First-principles data

Ni3Sn4(100) (C2/m) on copper gallium sulfide (101) (I-42d) | r2SCAN+rVV10 with HSE06 band edges (remark: this method failed a lab check: a barrier's change between two metals on one substrate) | electron barrier 1.02 eV | hole barrier 1.17 eV
Ni2IrPd in R-3m, 193Ir Mössbauer spectrum | r²SCAN | isomer shift against Ir metal (Ir) 0.67 mm/s
V5RhGe2 in P-4m2 | r²SCAN | width of hyperbolic range 0.00 eV | mean interband ε2 from 800 to 2500 nm 51
Ta6AlBi in F4132 | r²SCAN | bulk modulus 166 GPa
Fe2Co5 in R-3m | GGA-PBEsol | density of states within about 0.2 eV of the Fermi level 1.294 states/eV per atom | spin polarisation near the Fermi level -28.13 % | largest spin moment on one atom 1.859 μB
Sc4Mg3Ag in P4/mmm | r²SCAN | plasma frequency 3.61 eV | rms Fermi velocity 4.01 ×10⁵ m/s | resistivity times mean free path 16.3 ×10⁻¹⁶ Ω m² | lowest plasma frequency 3.40 eV | highest plasma frequency 3.71 eV | resistivity times mean free path along best axis 15.2 ×10⁻¹⁶ Ω m²
Sr3Rh7Sn2 in R-3m | r²SCAN | electrons per atom (filled shells, Rh 4d) 8.5 | band centre from the Fermi level (filled shells, Rh 4d) -2.18 eV | electrons per atom (filled shells, Sn 5s) 1.4 | band centre from the Fermi level (filled shells, Sn 5s) -8.20 eV | electrons per atom (filled shells, Sn 5p) 2.6 | band centre from the Fermi level (filled shells, Sn 5p) -3.82 eV
RbKPdH2 in I4mm | r²SCAN | electron mass (in the ab plane) 0.30 m_e | electron mass (along c) 0.73 m_e